{"formula": "tetragonal Ba2ZrO4 (001) contacted by cubic ScAl3 (100)", "xc": "r2SCAN+rVV10 with HSE06 band edges", "remark": "this method failed a lab check: a barrier's change between two metals on one substrate", "n-type barrier height [eV]": 0.141, "p-type barrier height [eV]": 4.47}
{"formula": "cubic RbBr (100) contacted by tetragonal Ni3P (110)", "xc": "r2SCAN+rVV10 with HSE06 band edges", "remark": "this method failed a lab check: a barrier's change between two metals on one substrate", "n-type barrier height [eV]": 2.14, "p-type barrier height [eV]": 3.22}
{"formula": "Fm-3m Co(100) on P4/nmm SnO(001)", "xc": "r2SCAN+rVV10 with HSE06 band edges", "remark": "this method failed a lab check: a barrier's change between two metals on one substrate", "n-type barrier height [eV]": -0.19, "p-type barrier height [eV]": 0.43}
{"formula": "Pm-3m Fe4N(100) on C2/c Y2MoO6(100)", "xc": "r2SCAN+rVV10 with HSE06 band edges", "remark": "this method failed a lab check: a barrier's change between two metals on one substrate", "n-type barrier height [eV]": 0.44, "p-type barrier height [eV]": 2.90}
{"formula": "monoclinic Al2O3 (100) contacted by tetragonal MoSi2 (101)", "xc": "r2SCAN+rVV10 with HSE06 band edges", "remark": "this method failed a lab check: a barrier's change between two metals on one substrate", "n-type barrier height [eV]": 3.46, "p-type barrier height [eV]": 3.18}
{"formula": "Fm-3m Ag(111) on R-3m Ba3As2O8(0001)", "xc": "r2SCAN+rVV10 with HSE06 band edges", "remark": "this method failed a lab check: a barrier's change between two metals on one substrate", "n-type barrier height [eV]": 3.14, "p-type barrier height [eV]": 3.13}
{"formula": "Fm-3m TiN(100) on P42/mnm SnO2(110)", "xc": "r2SCAN+rVV10 with HSE06 band edges", "remark": "this method failed a lab check: a barrier's change between two metals on one substrate", "n-type barrier height [eV]": -0.658, "p-type barrier height [eV]": 3.51}
{"formula": "rhombohedral NaYS2 (0001) contacted by orthorhombic ZrPtGe (001)", "xc": "r2SCAN+rVV10 with HSE06 band edges", "remark": "this method failed a lab check: a barrier's change between two metals on one substrate", "n-type barrier height [eV]": 0.601, "p-type barrier height [eV]": 2.58}
{"formula": "orthorhombic Ag3PS4 (110) contacted by hexagonal Zr (10-10)", "xc": "r2SCAN+rVV10 with HSE06 band edges", "remark": "this method failed a lab check: a barrier's change between two metals on one substrate", "n-type barrier height [eV]": 1.13, "p-type barrier height [eV]": 1.16}
{"formula": "RhSi on SiGe(001)", "xc": "r2SCAN with HSE06 band edges", "n-type barrier height [eV]": 0.84, "p-type barrier height [eV]": 0.19}
{"formula": "cubic KF (100) contacted by cubic TiN (100)", "xc": "r2SCAN+rVV10 with HSE06 band edges", "remark": "this method failed a lab check: a barrier's change between two metals on one substrate", "n-type barrier height [eV]": 1.66, "p-type barrier height [eV]": 6.74}
{"formula": "4H-SiC with a Hf0.5Y0.5O1.5N0.17 overlayer", "xc": "r2SCAN with hybrid band edges", "remark": "a learned potential made the glass; this method failed a lab check: barrier for electrons", "ΔEc (Hf0.5Y0.5O1.5N0.17 relative to 4H-SiC) [eV]": 0.481}